First-principles data

magnesium titanium nitride Mg6Ti8N7 (P-3m1); PBEsol; theoretical band gap 0.00 eV
germanium monoxide (GeO) (Imm2), external pressure of 2 GPa; HSE06; theoretical band gap 2.80 eV
TlPu2O2 (I4/mmm); HSE06; theoretical band gap 0.00 eV
calcium platinum oxide Ca2PtO4 (Pbam), (100) face, 14.3 Å thick film; r2SCAN+rVV10; theoretical band gap 0.63 eV
strontium palladium oxide SrPd3O6 (Cmmm); r²SCAN; theoretical band gap 0.00 eV
calcium silver antimonide Ca6Ag5Sb (Immm); r²SCAN; theoretical band gap 0.00 eV
Cs2TaBr4F2 (C2/m); HSE06; theoretical band gap 2.53 eV
Cu2ZnVS4 (I-4); PBEsol; theoretical band gap 0.00 eV